Computed values

crystal  space group  theory  remark  result
Fr2Tl2I3Br  Pm  HSE06 hybrid DFT  -  volume of the unit cell (8 atoms) 410.1 Å³
Ca2SOCl2  C2, No. 5  r2SCAN+D3(BJ)  -  volume of the unit cell (12 atoms) 267.7 Å³
GeSb2Se4  R3m, No. 160  rVV10  -  unit cell volume (hexagonal axes, Z = 3) 571.5 Å³; volume per atom 27.21 Å³
Rb2SiP2  Ibam  LAK  -  conventional cell volume 594.4 Å³; number of atoms in the cell 20
Pd4Ni4Si3Ge  I4mm, No. 107  r2SCAN meta-GGA  -  volume of the conventional unit cell 307.3 Å³; number of formula units Z 2
matlockite-type SrFBr  -  DFT (PBEsol)  -  unit cell volume (Z = 2) 127.2 Å³; volume per atom 21.20 Å³
Na7VO6  P4_2/nnm, No. 134  r2SCAN meta-GGA  -  unit-cell volume (Z = 2) 436.2 Å³
MgZnF4  P-421m  PET-OMat-S (machine-learned potential)  -  volume of the conventional unit cell (12 atoms) 141.6 Å³; volume per atom 11.80 Å³
Al4Si3GeO14  R-3m, No. 166  r2SCAN meta-GGA  -  cell volume V (hexagonal axes) 570.6 Å³; number of formula units Z 3
CrGa2S4  P-3m1, No. 164  r2SCAN+rVV10  -  unit cell volume 141.4 Å³; number of atoms in the cell 7
RbTlLaInO4  P2/m, No. 10  HSE06 hybrid DFT  -  volume of the unit cell (Z = 1) 140.3 Å³; volume per atom 17.54 Å³
Sn  P63/mmc  GFN1-xTB (tight binding)  -  unit-cell volume (8 atoms) 275.8 Å³
Ta3VO10  Pm, No. 6  DFT-LDA  -  unit cell volume (14 atoms) 182.1 Å³
MnGa2S4  I-4  r2SCAN+rVV10  -  unit cell volume 300.0 Å³; number of atoms in the cell 14; volume per atom 21.43 Å³
GaAlAsSb  P3m1  PBE+D3(BJ)  -  unit cell volume 103.0 Å³; number of atoms in the cell 4
KIF  I4/mmm, No. 139  HSE06 hybrid DFT  -  volume of the conventional unit cell (12 atoms) 342.8 Å³; volume per atom 28.57 Å³
Au4In2Sb  R-3m, No. 166  DFT (PBEsol)  -  unit-cell volume (hexagonal axes, 21 atoms) 447.2 Å³; volume per atom 21.29 Å³
NaLaCu2F8  I422, No. 97  r2SCAN+U  -  cell volume V (24 atoms) 318.7 Å³
CoPt3  Pmmm, No. 47  r2SCAN meta-GGA  -  cell volume V 57.77 Å³; number of formula units Z 1
BaCaIn2Al2Te8  P422, No. 89  DFT (PBEsol)  -  volume of the unit cell 474.3 Å³; number of formula units Z 1
Y2ZrSb2  I4/mmm, No. 139  r2SCAN+rVV10  -  cell volume (20 atoms) 539.0 Å³
AgGa2AsTe2  I-4m2, No. 119  DFT (PBEsol)  doubtful: it relaxed to a cell whose proportions differ from the given one's by over 8%  conventional cell volume (12 atoms) 329.5 Å³
Zr6C  P-31m  r2SCAN meta-GGA  -  cell volume V (7 atoms) 148.9 Å³; volume per atom 21.28 Å³
Lu2O3 (lutetium oxide)  R-3c, No. 167  SevenNet-l3i5 (machine-learned potential)  -  volume of the conventional unit cell (hexagonal axes, 30 atoms) 408.7 Å³; volume per atom 13.62 Å³